Computed values

Compound  Space group  Functional  Magnetic moment per formula unit [μB]
orthorhombic ScPS$_4$  Cmc2$_1$  r²SCAN  0.00